Computed values

1. Cu3NiO6 [C2/m]: HSE06 hybrid DFT net moment 0.00 μB/formula unit
2. BaRuF6 [R-3m]: r2SCAN meta-GGA (remark: other calculations of this phase find no net moment) net moment 2.0 μB/formula unit